Calculated properties

Crystal, Space group, Case, Functional, Remark, Result
Cs2 O4 P1 Rb1, Imm2, -, DFT (r2SCAN), -, b-axis electron effective mass 0.46 m_e; electron mass parallel to the a-axis 0.58 m_e; electron effective mass me* along the c direction 0.64 m_e
In6 La1 Ni4, I-42m, -, DFT (r2SCAN), -, C11 187 GPa; C12 36.9 GPa; C13 55.3 GPa; C33 177 GPa; C44 53.8 GPa; C66 36.8 GPa
Ag1 As1 O3, C2/m, -, DFT (LDA), doubtful: the gap is so narrow that the bands may be inverted, hole conductivity effective mass (directional harmonic mean) 0.538 m_e
(110)-oriented C1 Pr1 Rh3 surface, Pm-3m, a half-occupied layer of Rh termination above PrRhC, DFT (r2SCAN), -, direction-averaged surface stress (tensile positive) 2.0 N/m
F1 Ir1 S1, R3m, at 600 K, r2SCAN+rVV10, -, phonon frequency below which 50% of the heat is carried for a grain size of 100 nm 77 cm⁻¹; phonon frequency below which 90% of the heat is carried for a grain size of 100 nm 137 cm⁻¹
Ba1 Li2 Sn1 Te4, I-42m, -, r2SCAN+rVV10, -, energy separation between the two highest valence bands 0.49 eV
La2 Mg1 Pd3 Sn4, P-4m2, -, DFT (r2SCAN), -, imaginary part of the dielectric constant due to interband transitions at 3 eV 11; imaginary part of the dielectric constant due to interband transitions at 5 eV 8.1
Pt2 Sc1 Sr1 Zr1, I-4m2, -, DFT (r2SCAN), -, maximum ρλ over the transport axes 20.6 ×10⁻¹⁶ Ω m²
Hg1 Li1 Mg1 P1, F-43m, -, hybrid DFT (HSE06), -, E_f -0.32 eV per atom
Mg3S2Se, Immm, "(100) surface, 5.6 Å film", GW (G₀W₀@PBEsol), -, calculated lowest direct bandgap 2.127 eV
(010)-oriented Cs1 H3 Na2 surface, Immm, 9.5 Å film, hybrid DFT (HSE06), -, valence band maximum below the vacuum level 4.56 eV
Nd1 Sb2, Cmce, -, r2SCAN+rVV10, -, shear modulus G 33.3 GPa; Young's modulus E 85.0 GPa; Poisson ratio 0.28; mass density 7.34 g/cc; bulk modulus 61.7 GPa; elastic anisotropy (universal index) 0.76
B4 N1 P3, P3m1, -, MACE-MPA-0 (machine-learned potential), -, cell volume per atom 10.4 Å³ per atom
Se6 Te1 Ti3, P-3m1, -, r2SCAN+rVV10, elastically unstable, mass density 5.24 g/cc
"CdSe/ZnₓCd₁₋ₓSe (x = 0.0625) heterojunction, pseudomorphic on Zn₀.₁₂₅Cd₀.₈₇₅Se(001)", -, -, HSE06+SOC, -, conduction band discontinuity ΔEc (positive if higher in the second layer) 0.0286 eV; valence band discontinuity ΔEv (positive if higher in the first layer) 0.00527 eV; calculated band gap Eg of the first layer 1.37 eV; calculated band gap Eg of the second layer 1.41 eV
Sb1 Se1 Te1, C2/m, -, r2SCAN+rVV10, -, interband transition threshold 0.34 eV; solar-weighted absorptance of an optically thick sample 50 %; T_vis of a 10 nm film 14 %; width of the energy range where the principal components of Re ε differ in sign 0.00 eV; absorptive part ε2 of the interband dielectric function averaged from 800 to 2500 nm 12
Hf1 Nb5, C2/m, -0.5% uniaxial strain along [100], WC, -, DOS near EF (about ±0.2 eV) 1.508 states/eV per atom
Ba1 Be1 O4 Si1, Cm, -, DFT (r2SCAN), -, abs(CQ) for Be 0.047 MHz; max. NQR freq. (Be) 0.027 MHz; main component Vzz of the EFG tensor at Si 0.32 ×10²¹ V/m²; Si quadrupolar asymmetry parameter ηQ 0.77
ordered Hf₀.₅Ti₀.₅NiCuGa, P-4m2, -, DFT (r2SCAN), -, avg. Bader vol. (Hf) 13.0 Å³; avg. Bader vol. (Ti) 9.8 Å³; avg. Bader vol. (Ni) 14.5 Å³; avg. Bader vol. (Cu) 13.5 Å³; avg. Bader vol. (Ga) 14.3 Å³
Br8 Na3 Tl3 V1, R-3m, -, r2SCAN+U+rVV10, -, conduction-band density-of-states effective mass 0.53 m_e; effective conduction band density of states (300 K) 9.6e+18 per cm³; energy separation to the next conduction band of the same spin 0.38 eV; ΔE from CBM to opposite-spin CBM 0.01 eV; effective hole mass 4.9 m_e; hole DOS effective mass 7.1 m_e
NaAg2AlCl6, Fm-3m, -, MS-B86bl, -, E_f -0.85 eV per atom
amorphous 36.4Al2O3–45SiO2–11.6P2O5–7Li2O (mol%), -, -, r2SCAN+rVV10, a learned potential made the glass, glass-limit thermal conductivity at room temperature from Cahill's formula 1.2 W/m-K; Cahill minimum lattice thermal conductivity κ_min at high temperature 1.4 W/m-K; P-wave velocity VP 6.14 km/s; shear-wave velocity VS 3.57 km/s
In3Ga3As2P4, Pmm2, -, hybrid DFT (HSE06), doubtful: it includes the strain energy of another functional's geometry, E_f -0.39 eV per atom
Ba2 O6 Sb1 Sn1, Fm-3m, -, r2SCAN+rVV10, -, E_f -2.40 eV per atom
NiAu2F8, C2/m, -, hybrid DFT (HSE06), -, largest local spin magnetic moment μ_spin 1.788 μ_B
Ag1 Co7 La3 O21 Sr3, R3, -, DFT (r2SCAN), -, mass density 6.59 g/cc; signed distance to the hull of all other phases (positive above) 94 meV/atom; cohesive energy (E_coh) 5.23 eV per atom; total DOS at the Fermi energy 0.13 per eV per atom
Bi1 Er1 O9 W2, Pnma, -, DFT (r2SCAN), -, avg. Bader charge (Er) 2.32 e; avg. Bader charge (Bi) 2.00 e; avg. Bader charge (W) 3.09 e; avg. Bader charge (O) -1.17 e
YSc2Ni2, P4/mbm, -, DFT (r2SCAN), -, main component Vzz of the EFG tensor at Ni -4.85 ×10²¹ V/m²; Ni quadrupolar asymmetry parameter ηQ 0.79; abs(CQ) for Ni 19.0 MHz; max. NQR freq. (Ni) 10.4 MHz
Rb3Mn2Cl7, I4/mmm, -, r2SCAN+SOC, -, anisotropy constant K 0.0076 MJ/m³; magnetocrystalline anisotropy energy 0.0078 meV per magnetic atom
Ba1 O8 P2 V1, C2/m, at 600 K, r2SCAN+U, -, median mean free path of heat carriers 1.4 nm; median velocity of the phonons responsible for heat conduction 2.8 km/s; median relaxation time of heat-carrying phonons 0.49 ps
As4 Ba3 Cu2 Mg2, P-3m1, -, DFT (r2SCAN), -, calculated VBM–CBM gap 0.40 eV
Rb2SeO2F4, I4/m, on the lattice of Rb2TeO2F4, DFT (LDA), doubtful, calculated lowest direct bandgap 2.976 eV